La4YPd15 [P4/mmm] by r2SCAN => states at the Fermi level per eV per atom of its element (La 5d) 0.34, states at the Fermi level per eV per atom of its element (La 4f) 0.028, states at the Fermi level per eV per atom of its element (Y 4d) 0.29, states at the Fermi level per eV per atom of its element (Pd 4d) 0.058
Nb2Cr3B4 [P21/c] by r2SCAN => states at the Fermi level per eV per atom of its element (Nb 4d) 0.39, states at the Fermi level per eV per atom of its element (Cr 3d) 1.07, states at the Fermi level per eV per atom of its element (B 2p) 0.070
Ca3Ag4Al7 [Immm] by r2SCAN => density 4.35 g/cm³, energy above competing phases 57 meV/atom, cohesive energy 3.33 eV/atom, states at Fermi level 0.41 per eV per atom
CaB4S7 [Pmn21], B vacancy, site multiplicity 4, Wyckoff letter b, coordinates 0.25, 0.17, 0.39 by HSE06 => transition level above valence band (-1/-3) 1.85 eV, transition level below conduction band (-1/-3) 1.92 eV